## rhombohedral Y4CuZn2Al (R-3m, No. 166)
DFT (r2SCAN) results
unit cell volume (hexagonal axes): 538.0 Å³
number of atoms in the cell: 24